Compound & Symmetry & Method & Result \\
\hline
Ta2Te5 & Pnma, orthorhombic & r2SCAN+rVV10 & unit cell volume 776.2 Å³; number of atoms in the cell 28; volume per atom 27.72 Å³ \\
TaMoW2 & Pmmm & PET-MAD-S 1.6 (machine-learned potential) & cell volume (4 atoms) 65.34 Å³ \\
D022 TaAl3 & I4/mmm & DFT-HSE06 & unit cell volume 125.4 Å³; number of formula units Z 2; volume per atom 15.68 Å³ \\
GdSb2O4Cl & P4/mmm & MACE-MPA-0 (machine-learned potential) & volume of the conventional unit cell 128.5 Å³; number of formula units Z 1; volume per atom 16.07 Å³ \\
Sc6IrAs2 & P-62m, hexagonal & DFT-PBEsol & unit-cell volume 176.2 Å³; number of formula units Z 1; volume per atom 19.57 Å³ \\
SrMn2F6 & Pnma, orthorhombic & r2SCAN+U & unit-cell volume (Z = 4) 517.3 Å³ \\
CaPd7 & Fm-3m, cubic & SG4 & unit cell volume (Z = 4) 491.5 Å³ \\
SrCdSn2O6 & R3, rhombohedral & MACE-MPA-0 (machine-learned potential) & volume of the conventional unit cell (hexagonal axes, Z = 3) 399.5 Å³ \\
RuPt & P-3m1, trigonal & PET-OMat-S (machine-learned potential) & volume of the unit cell 58.97 Å³; number of formula units Z 2 \\
β-quartz GeO2 & - & PBE+D3 & unit cell volume (Z = 3) 150.0 Å³; volume per atom 16.67 Å³ \\
Ta5Mo & P-3m1, trigonal & DFT-HSE06 & cell volume (6 atoms) 105.7 Å³; volume per atom 17.61 Å³ \\
CaPb2Te3 & R-3c, rhombohedral & r2SCAN+rVV10 & volume of the unit cell (hexagonal axes) 1227 Å³; number of formula units Z 6; volume per atom 34.08 Å³ \\